Simulation summary

compound & symmetry & functional & result & observed \\
\hline
Na$_{2}$CrO$_{3}$ & Cmc2$_{1}$ & r2SCAN & density 2.97 g/cm³; energy above competing phases 41 meV/atom; cohesive energy 4.40 eV/atom & - \\
Lu$_{2}$SbI$_{2}$ & P$\bar{3}$m1 & r2SCAN+rVV10 & density 7.42 g/cm³; cohesive energy 4.30 eV/atom; states at Fermi level 0.271 per eV per atom & - \\
LiAlSi & P63mc & r2SCAN & density 2.03 g/cm³; cohesive energy 3.50 eV/atom & - \\
Sc$_{3}$CdN & Pm$\bar{3}$m & r2SCAN+rVV10 & density 4.95 g/cm³; cohesive energy 4.90 eV/atom; states at Fermi level 0.154 per eV per atom & - \\
Rb$_{3}$Lu$_{3}$Te$_{2}$S$_{4}$ & R$\bar{3}$m & r2SCAN+rVV10 & density 5.62 g/cm³; cohesive energy 4.70 eV/atom & - \\
Rb$_{2}$ZrF$_{6}$ & P$\bar{3}$m1 & r2SCAN+rVV10 & density 4.18 g/cm³; energy above competing phases 15 meV/atom; cohesive energy 5.15 eV/atom & - \\
hexagonal TiB$_{2}$ & - & PBEsol & density 4.594 g/cm³; mean distance to the nearest neighbour 1.948 Å; lattice constant a 3.017 Å; lattice constant c 3.185 Å; mean distance from the Ti site to its 12 nearest neighbours 2.360 Å & density = 4.5 g/cm³ (pore-free), a = 3.028, c = 3.228 Å \\
RbAuF$_{4}$ & Pm$\bar{3}$m & r2SCAN & density 3.70 g/cm³; cohesive energy 3.19 eV/atom & RbAuF4 (KBrF4 type, I4/mcm): density = 5.25 g/cm³ (powder, X-ray density) \\
D022 NbAl$_{3}$ & - & r2SCAN & density 4.58 g/cm³; energy above competing phases -79 meV/atom; cohesive energy 4.78 eV/atom; states at Fermi level 0.13 per eV per atom & NbAl3 (DO22, I4/mmm): density = 4.5 g/cm³ (approximate) \\
NbSb & P6$_{3}$/mmc & r2SCAN & density 8.42 g/cm³; energy above competing phases 157 meV/atom; cohesive energy 4.69 eV/atom; states at Fermi level 0.42 per eV per atom & - \\
LiHgN & F$\bar{4}$3m & PBEsol & density 9.214 g/cm³; mean distance to the nearest neighbour 2.349 Å; lattice constant a 5.426 Å; mean distance from the Hg site to its 4 nearest neighbours 2.349 Å & - \\
Cr$_{2}$S$_{2}$BrCl & P3m1 & r2SCAN+rVV10 & density 3.85 g/cm³; energy above competing phases 32 meV/atom; cohesive energy 3.89 eV/atom & - \\
Mn$_{3}$Zn$_{2}$ & P4/mmm & r2SCAN & density 6.87 g/cm³; energy above competing phases 3 meV/atom; cohesive energy 2.62 eV/atom; states at Fermi level 0.48 per eV per atom & - \\
B3 CaO & - & r2SCAN+rVV10 & density 2.65 g/cm³; cohesive energy 5.53 eV/atom & CaO (cubic, Fm-3m): density = 3.34 g/cm³ (298 K), cohesive energy = 5.5 eV per atom (atomization enthalpy at 298 K, thermochemical cycle) \\
NiGa$_{3}$ & Cmcm & r2SCAN & density 7.19 g/cm³; cohesive energy 3.49 eV/atom; states at Fermi level 0.33 per eV per atom & - \\
Sc$_{4}$Ga$_{13}$ & Cmmm & r2SCAN & density 6.05 g/cm³; energy above competing phases 105 meV/atom; cohesive energy 3.50 eV/atom; states at Fermi level 0.35 per eV per atom & - \\
Cd(OH)$_{2}$ & P$\bar{3}$m1 & r2SCAN & density 4.87 g/cm³; energy above competing phases -23 meV/atom; cohesive energy 3.44 eV/atom & density = 4.79 g/cm³ (hexagonal) \\
antiperovskite Sc$_{3}$AlC & - & r2SCAN+rVV10 & density 3.18 g/cm³; energy above competing phases -143 meV/atom; cohesive energy 5.52 eV/atom; states at Fermi level 0.09 per eV per atom & - \\
NaGaS$_{2}$ & I4/mcm & r2SCAN & density 2.98 g/cm³; cohesive energy 3.51 eV/atom & - \\
TiV$_{2}$Ni$_{4}$Pt$_{3}$ & Cm & r2SCAN & density 12.50 g/cm³; cohesive energy 5.45 eV/atom; states at Fermi level 0.63 per eV per atom & - \\
PtBr$_{2}$ & C2/m & r2SCAN+rVV10 & density 7.27 g/cm³; energy above competing phases 71 meV/atom; cohesive energy 3.25 eV/atom & PtBr2 (phase not stated): density = 6.65 g/cm³ (298 K), cohesive energy = 2.96 eV per atom (heats of formation) \\
Nd$_{2}$VO$_{4}$(PO$_{4}$) & Pc & r2SCAN & density 5.37 g/cm³; energy above competing phases 22 meV/atom & - \\
Hf$_{3}$Mo$_{3}$BeAs$_{2}$ & P$\bar{6}$2m & PBEsol & density 11.39 g/cm³; states at Fermi level 1.01 per eV per atom & - \\
MnSnO4 & P2/c & r2SCAN+rVV10 & density 6.36 g/cm³; cohesive energy 5.02 eV/atom & - \\
Mn$_{2}$C & I4$_{1}$/amd & r2SCAN & density 5.83 g/cm³; energy above competing phases 74 meV/atom; cohesive energy 4.69 eV/atom; states at Fermi level 0.16 per eV per atom & - \\
MgP$_{2}$ & Pa$\bar{3}$ & r2SCAN & density 2.25 g/cm³; energy above competing phases 486 meV/atom; cohesive energy 2.88 eV/atom; states at Fermi level 0.81 per eV per atom & - \\
Pt$_{2}$Te$_{3}$ & R$\bar{3}$m & r2SCAN+rVV10 & density 10.70 g/cm³; energy above competing phases -2 meV/atom; cohesive energy 4.37 eV/atom; states at Fermi level 0.26 per eV per atom & - \\
ScSI & Pmmn & r2SCAN+D4 & density 3.77 g/cm³; energy above competing phases -13 meV/atom & - \\
Y$_{3}$Mg$_{3}$Co$_{4}$ & Cmmm & r2SCAN & density 4.75 g/cm³; cohesive energy 3.73 eV/atom; states at Fermi level 0.59 per eV per atom & - \\
Li$_{6}$ZrWO$_{8}$ & P2 & r2SCAN & density 4.87 g/cm³; energy above competing phases 30 meV/atom; cohesive energy 5.44 eV/atom & - \\
La$_{2}$C$_{2}$I & C2/c & r2SCAN & density 5.84 g/cm³; cohesive energy 5.74 eV/atom; states at Fermi level 0.407 per eV per atom & - \\
Tl$_{7}$Ni$_{2}$F$_{11}$ & I4/mmm & r2SCAN+U & density 7.93 g/cm³; energy above competing phases 23 meV/atom & - \\